Computed values

Within r2SCAN with HSE06 band edges, Ca replacing Dy in bixbyite Dy2O3 (site 8a at 0 0 0) (remark: further charges may be stable) is found to have a FWHM at 300 K of the luminescence from electron capture by a centre of charge 0 of 0.60 eV.